| compound | space group | method | remark | result |
|---|---|---|---|---|
| ordered Hg₀.₂₅Zn₀.₇₅S | #31 | r2SCAN meta-GGA | signs depend on the cell's orientation | electro-optical coefficient r33 -3.93 pm/V; electro-optical coefficient r13 2.22 pm/V; electro-optical coefficient r51 2.03 pm/V; electro-optical coefficient r23 1.94 pm/V; electro-optical coefficient r42 1.80 pm/V |
| half-Heusler TbNiSb | - | r2SCAN meta-GGA | signs depend on the cell's orientation | electro-optical coefficient r41 2.15 pm/V |
| Ti3O3N2 | Cm | r2SCAN meta-GGA | signs depend on the cell's orientation | electro-optical coefficient r23 6.47 pm/V; electro-optical coefficient r53 -4.10 pm/V; electro-optical coefficient r33 3.18 pm/V; electro-optical coefficient r42 2.66 pm/V; electro-optical coefficient r31 -2.35 pm/V; electro-optical coefficient r62 2.23 pm/V |
| Ag2In2GeS6 | Cc | r2SCAN meta-GGA | signs depend on the cell's orientation | electro-optical coefficient r51 -0.50 pm/V; electro-optical coefficient r21 -0.27 pm/V; electro-optical coefficient r62 -0.14 pm/V; electro-optical coefficient r33 -0.11 pm/V |
| ZnIn₄P₄S | #160 | r2SCAN and r2SCAN+rVV10 | signs depend on the cell's orientation | electro-optical coefficient r33 -3.14 pm/V; electro-optical coefficient r22 2.03 pm/V; electro-optical coefficient r51 1.29 pm/V; electro-optical coefficient r13 1.10 pm/V |
| thallium vanadium sulfide (Tl₃VS₄) | #217 | r2SCAN and r2SCAN+rVV10 | signs depend on the cell's orientation | electro-optical coefficient r41 -1.54 pm/V |
| bismuth magnesium titanate (Bi₂MgTiO₆) | #1 | r2SCAN meta-GGA | signs depend on the cell's orientation | electro-optical coefficient r13 1.54 pm/V; electro-optical coefficient r31 1.07 pm/V; electro-optical coefficient r42 0.93 pm/V; electro-optical coefficient r23 -0.72 pm/V; electro-optical coefficient r61 0.69 pm/V; electro-optical coefficient r63 0.48 pm/V |
| Ca2Al2O5 | Ima2 | r2SCAN meta-GGA | signs depend on the cell's orientation | electro-optical coefficient r33 -1.11 pm/V; electro-optical coefficient r13 0.42 pm/V; electro-optical coefficient r51 0.10 pm/V; electro-optical coefficient r23 0.09 pm/V; electro-optical coefficient r42 0.05 pm/V |
| α-sodium disulfide | #189 | r2SCAN meta-GGA | signs depend on the cell's orientation | electro-optical coefficient r11 0.14 pm/V |
| yttrium aluminum nitride (YAl₂N₃) | #36 | r2SCAN meta-GGA | signs depend on the cell's orientation | electro-optical coefficient r33 1.12 pm/V; electro-optical coefficient r13 -0.81 pm/V; electro-optical coefficient r23 -0.64 pm/V; electro-optical coefficient r51 -0.53 pm/V; electro-optical coefficient r42 -0.14 pm/V |